At the HSE06 + SOC level, positive charge carriers (holes) in Zn₂GeSiN₄ in I-42m shows a peak relaxation-time-normalized power factor at room temperature of 20 ×10¹⁰ W/(m K² s), a peak relaxation-time-normalized power factor at 600 K of 51 ×10¹⁰ W/(m K² s) and a peak relaxation-time-normalized power factor at 900 K of 70 ×10¹⁰ W/(m K² s). At the HSE06 + SOC level, positive charge carriers (holes) in LaLuO₃ in R-3 shows a peak relaxation-time-normalized power factor at room temperature of 25 ×10¹⁰ W/(m K² s), a peak relaxation-time-normalized power factor at 600 K of 38 ×10¹⁰ W/(m K² s) and a peak relaxation-time-normalized power factor at 900 K of 41 ×10¹⁰ W/(m K² s). At the r2SCAN + SOC level, holes in rock-salt MgSe in Fm-3m shows a maximum PF/τ at room temperature with a Seebeck coefficient of at least 100 μV/K in magnitude of 11 ×10¹⁰ W/(m K² s). At the HSE06 + SOC level, conduction-band electrons in Ba₃SrTi₄O₁₂ in I4mm shows a peak relaxation-time-normalized power factor at room temperature of 9.1 ×10¹⁰ W/(m K² s), a peak relaxation-time-normalized power factor at 600 K of 23 ×10¹⁰ W/(m K² s) and a peak relaxation-time-normalized power factor at 900 K of 38 ×10¹⁰ W/(m K² s). According to r2SCAN + SOC, electrons in BaSeO3 in P21/m has a peak relaxation-time-normalized power factor at room temperature of 10 ×10¹⁰ W/(m K² s), a peak relaxation-time-normalized power factor at 600 K of 23 ×10¹⁰ W/(m K² s) and a peak relaxation-time-normalized power factor at 900 K of 34 ×10¹⁰ W/(m K² s). At the r2SCAN + SOC level, conduction-band electrons in Bi₂MgO₄ in C2/m shows a peak relaxation-time-normalized power factor at room temperature of 3.9 ×10¹⁰ W/(m K² s), a peak relaxation-time-normalized power factor at 600 K of 12 ×10¹⁰ W/(m K² s) and a peak relaxation-time-normalized power factor at 900 K of 26 ×10¹⁰ W/(m K² s). At the HSE06 + SOC level, positive charge carriers (holes) in AgAuO₂ in P2₁/c shows a peak relaxation-time-normalized power factor at room temperature of 14 ×10¹⁰ W/(m K² s), a peak relaxation-time-normalized power factor at 600 K of 40 ×10¹⁰ W/(m K² s) and a peak relaxation-time-normalized power factor at 900 K of 60 ×10¹⁰ W/(m K² s). According to HSE06 + SOC, electrons in GaSbS3 in Pnma has a maximum PF/τ at 600 K with a Seebeck coefficient of at least 100 μV/K in magnitude of 9.0 ×10¹⁰ W/(m K² s). At the HSE06 + SOC level, positive charge carriers (holes) in Sr₃Ca₂Si₂N₆ in C2/c shows a peak relaxation-time-normalized power factor at room temperature of 7.0 ×10¹⁰ W/(m K² s), a peak relaxation-time-normalized power factor at 600 K of 16 ×10¹⁰ W/(m K² s) and a peak relaxation-time-normalized power factor at 900 K of 21 ×10¹⁰ W/(m K² s). At the HSE06 + SOC level, positive charge carriers (holes) in LaAsS in Pnma shows a peak relaxation-time-normalized power factor at room temperature of 8.9 ×10¹⁰ W/(m K² s), a peak relaxation-time-normalized power factor at 600 K of 16 ×10¹⁰ W/(m K² s) and a peak relaxation-time-normalized power factor at 900 K of 27 ×10¹⁰ W/(m K² s). According to r2SCAN + SOC, conduction-band electrons in Bi₄O₄Se₃ in Amm2 (remark: The undoped crystal's own electrons and holes change the coefficient by 10 μV/K or more up to 10¹⁹ per cm³ at 600 K and up to 10²⁰ at 900 K, and the second set's often at heavier doping and lower temperature too. Those values, of which some even have their sign reversed, hang on the gap, and on giving electrons and holes the same relaxation time. r2SCAN usually makes a gap too narrow. HSE06 gives these bands a gap of 0.71 eV) has a peak relaxation-time-normalized power factor at room temperature of 5.1 ×10¹⁰ W/(m K² s), a peak relaxation-time-normalized power factor at 600 K of 14 ×10¹⁰ W/(m K² s) and a peak relaxation-time-normalized power factor at 900 K of 25 ×10¹⁰ W/(m K² s). At the HSE06 + SOC level, positive charge carriers (holes) in SrCa₆O(PO₄)₄ in R-3m (remark: The holes are so heavy that they may hop rather than move in bands, which the calculation assumes) shows a peak relaxation-time-normalized power factor at room temperature of 7.8 ×10¹⁰ W/(m K² s), a peak relaxation-time-normalized power factor at 600 K of 6.7 ×10¹⁰ W/(m K² s) and a peak relaxation-time-normalized power factor at 900 K of 5.5 ×10¹⁰ W/(m K² s).